SrCuInS3 [No. 11] was studied in DFT-r2SCAN, where its mean atomic volume equals 21.8 Å³/atom.
A two-dimensional crystal of SnBr2 [No. 164] (4L) was studied in rev-vdW-DF2, where its cleavage energy Ecl equals 0.19 J m-2.